Computed values

At the DFT (r2SCAN) level, BaNiGa3 (I4mm, #107) shows a density of states within about 0.2 eV of the Fermi energy of 0.542 states/eV per atom.

At the r2SCAN+D3(BJ) level, WV2S5Te (Cm, #8) (at the lattice parameters of WMo2S5Te) shows a density of states within about 0.2 eV of the Fermi energy of 0.326 states/eV per atom, a spin polarization P close to the Fermi level of -31.26 % and a largest local spin magnetic moment μ_spin of 0.878 Bohr magnetons.